Calculated properties

r²SCAN predicts that KAg3Cl4 (Pm-3m) (remark: doubtful: it includes the strain energy of another functional's geometry) has an AgCl–KCl mixing energy (Fm-3m endmembers as reference) of 60.28 meV per atom.